Simulation summary

DFT (PBE) run on Ta₄AlC₃ MAX phase finished: magnetic moment per formula unit = 0.00 μB
DFT (r2SCAN) run on KNpB12 in Fm-3m finished: total magnetic moment = 0.00 μB per formula unit
DFT (r2SCAN) run on Na2S2O7 in P-1 finished: net magnetic moment = 0.00 μB per formula unit
DFT (r2SCAN) run on H4 Mg1 Sr1 in #36 finished: net moment per formula unit = 0.00 μB
DFT-LDA run on I4 Mg1 V1 in #10 (remark: another spin order may be lower) finished: magnetic moment per formula unit = 3.0 μB
hybrid DFT (HSE06) run on Fe1 O3 Ti1 in #161 (remark: other calculations of this phase find no net moment) finished: M_tot per f.u. = 4.0 μ_B
DFT (r2SCAN) run on Lu2MgNiCd in P4mm finished: M_tot = 0.00 μB per formula unit
DFT (PBEsol) run on Gd1 P2 Y1 in #166 finished: magnetic moment = 6.96 μB/formula unit
r2SCAN+D4 run on C5 N10 Sc2 Zn2 in #12 finished: net moment per formula unit = 0.00 μB
DFT (r2SCAN) run on Pd1 Si1 Sr1 in #198 finished: total magnetic moment = 0.00 μB per formula unit
HSEsol run on Bi1 K1 O2 in #15 finished: total spin moment = 0.00 μB per formula unit
DFT (r2SCAN) run on Mn1 N5 Y4 in #2 finished: magnetic moment = 0.00 μB per formula unit
BLYP run on VMoO5 in P4/n (remark: in its own antiferromagnetic order) finished: total spin moment = 0.00 μB per formula unit
DFT (PBEsol) run on HfTiMnRu in F-43m finished: M_tot = 0.30 μB per formula unit
DFT (r2SCAN) run on Co1 Ge1 Te2 Zr2 in #115 finished: magnetic moment = 0.00 μB/formula unit
r2SCAN+rVV10 run on Cs2 Mg1 Te2 in #58 finished: net magnetic moment = 0.00 μB per formula unit